We ran r²SCAN+rVV10 with HSE06 band edges on the cubic gallium arsenide (100)/tetragonal barium tungstate (001) interface and found that its barrier height for holes going from GaAs to BaWO₄ is 4.71 eV and its barrier height for electrons going from BaWO₄ to GaAs is -0.199 eV.
When Pnma GeS(100) on P42/mnm SnO2(110) is calculated with r²SCAN+rVV10 with HSE06 band edges, the barrier height for holes going from GeS to SnO₂ is 2.77 eV and the barrier height for electrons going from SnO₂ to GeS is 1.61 eV.
When the cubic cadmium fluoride (111)/cubic calcium fluoride (111) interface is calculated with r²SCAN+rVV10 with dielectric-dependent hybrid r²SCAN band edges (remark: this method missed its lab check), the barrier height for holes going from CdF₂ to CaF₂ is 0.93 eV.
We ran r²SCAN+rVV10 with HSE06 band edges on R-3m RbErO2(10-11) on P4mm BaTiO3(110) (remark: 4f levels left out) and found that its barrier height for holes going from RbErO₂ to BaTiO₃ is -0.548 eV and its barrier height for electrons going from BaTiO₃ to RbErO₂ is 1.26 eV.
When Pm-3m CsHgF3(110) on Pnma YF3(111) is calculated with r²SCAN+rVV10 with HSE06 band edges, the barrier height for holes going from CsHgF₃ to YF₃ is 2.57 eV and the barrier height for electrons going from YF₃ to CsHgF₃ is -5.42 eV.
We ran r²SCAN+rVV10 with HSE06 band edges on the cubic rubidium fluoride (100)/orthorhombic silicon disulfide (010) interface and found that its barrier height for holes going from RbF to SiS₂ is -0.782 eV and its barrier height for electrons going from SiS₂ to RbF is 3.08 eV.
We ran r²SCAN+rVV10 with HSE06 band edges on Pm-3m BaSnO3(110) on P21/c Ca3WO6(10-1) and found that its barrier height for holes going from BaSnO₃ to Ca₃WO₆ is -0.0777 eV and its barrier height for electrons going from Ca₃WO₆ to BaSnO₃ is -2.11 eV.
When the cubic Ca₃PN(110)/cubic zinc selenide (110) interface is calculated with r²SCAN+rVV10 with HSE06 band edges, the barrier height for holes going from Ca₃PN to ZnSe is 2.04 eV and the barrier height for electrons going from ZnSe to Ca₃PN is 1.32 eV.
When the hexagonal boron nitride (0001)/trigonal lanthanum oxide (0001) interface is calculated with r²SCAN+rVV10 with HSE06 band edges, the barrier height for holes going from BN to La₂O₃ is 0.104 eV and the barrier height for electrons going from La₂O₃ to BN is 0.347 eV.
We ran r²SCAN+rVV10 with dielectric-dependent hybrid r²SCAN band edges on the cubic copper(I) iodide (100)/tetragonal InGaAs₂(001) [zincblende (100)] interface, lattice match 4 (remark: not checked against measurements) and found that its barrier height for holes going from CuI to InGaAs₂ is -0.05 eV and its barrier height for electrons going from InGaAs₂ to CuI is 2.30 eV.
We ran r²SCAN+rVV10 with HSE06 band edges on the monoclinic bismuth tetratitanate (201̄)/orthorhombic Sr₃P₄(010) interface and found that its barrier height for holes going from Bi₂Ti₄O₁₁ to Sr₃P₄ is -2.64 eV and its barrier height for electrons going from Sr₃P₄ to Bi₂Ti₄O₁₁ is -0.59 eV.
We ran r²SCAN+rVV10 with HSE06 band edges on the cubic cadmium fluoride (110)/tetragonal CaGeN₂(110) interface and found that its barrier height for holes going from CdF₂ to CaGeN₂ is -3.61 eV and its barrier height for electrons going from CaGeN₂ to CdF₂ is -2.40 eV.
When the cubic lithium oxide (111)/trigonal neodymium oxide (0001) interface is calculated with r²SCAN+rVV10 with HSE06 band edges (remark: 4f levels left out), the barrier height for holes going from Li₂O to Nd₂O₃ is 0.781 eV and the barrier height for electrons going from Nd₂O₃ to Li₂O is 2.18 eV.
When the tetragonal RuIn₃(001)/cubic scandium oxide (100) interface is calculated with r²SCAN+rVV10 with HSE06 band edges, the barrier height for holes going from RuIn₃ to Sc₂O₃ is 4.08 eV and the barrier height for electrons going from Sc₂O₃ to RuIn₃ is -1.05 eV.
We ran r²SCAN+rVV10 with HSE06 band edges on the cubic calcium selenide (100)/cubic lead sulfide (100) interface and found that its barrier height for holes going from CaSe to PbS is -0.950 eV and its barrier height for electrons going from PbS to CaSe is 1.45 eV.
When the orthorhombic silver sulfate (001)/trigonal hafnium diselenide (0001) interface is calculated with r²SCAN+rVV10 with HSE06 band edges, the barrier height for holes going from Ag₂SO₄ to HfSe₂ is -0.79 eV and the barrier height for electrons going from HfSe₂ to Ag₂SO₄ is 1.38 eV.
When the monoclinic arsenic triselenide (010)/hafnium oxide (110) [Pca2₁] interface is calculated with r²SCAN+rVV10 with HSE06 band edges, the barrier height for holes going from As₂Se₃ to HfO₂ is 1.20 eV and the barrier height for electrons going from HfO₂ to As₂Se₃ is -2.87 eV.
We ran r²SCAN+rVV10 with HSE06 band edges on the monoclinic barium orthotitanate (101̄)/cubic SrN₂O₆(110) interface and found that its barrier height for holes going from Ba₂TiO₄ to SrN₂O₆ is 1.88 eV and its barrier height for electrons going from SrN₂O₆ to Ba₂TiO₄ is 1.86 eV.
We ran r²SCAN+rVV10 with HSE06 band edges on the orthorhombic lanthanum gallate (100)/cubic CsHgF₃(110) interface and found that its barrier height for holes going from LaGaO₃ to CsHgF₃ is 0.764 eV and its barrier height for electrons going from CsHgF₃ to LaGaO₃ is 3.94 eV.
We ran r²SCAN+rVV10 with HSE06 band edges on the monoclinic gallium oxide (100)/tetragonal silver aluminum selenide (101) interface and found that its barrier height for holes going from Ga₂O₃ to AgAlSe₂ is -2.67 eV and its barrier height for electrons going from AgAlSe₂ to Ga₂O₃ is -0.816 eV.
When the cubic ruthenium ditelluride (100)/hexagonal manganese telluride (101̄0) interface is calculated with r²SCAN+rVV10 with HSE06 band edges, the barrier height for holes going from RuTe₂ to MnTe is -0.76 eV and the barrier height for electrons going from MnTe to RuTe₂ is -1.12 eV.
When the rhombohedral alumina(011̄2)/tetragonal tellurium dioxide (100) interface is calculated with r²SCAN+rVV10 with HSE06 band edges, the barrier height for holes going from Al₂O₃ to TeO₂ is -1.09 eV and the barrier height for electrons going from TeO₂ to Al₂O₃ is 2.98 eV.
When the cubic MgSe₂(100)/rhombohedral RbNdSe₂(101̄4) interface is calculated with r²SCAN+rVV10 with HSE06 band edges (remark: 4f levels left out), the barrier height for holes going from MgSe₂ to RbNdSe₂ is 0.20 eV and the barrier height for electrons going from RbNdSe₂ to MgSe₂ is 0.35 eV.
We ran r²SCAN+rVV10 with HSE06 band edges on Fd-3m MgSc2S4(110) on I-42d CuInS2(110) and found that its barrier height for holes going from MgSc₂S₄ to CuInS₂ is -1.45 eV and its barrier height for electrons going from CuInS₂ to MgSc₂S₄ is -0.0286 eV.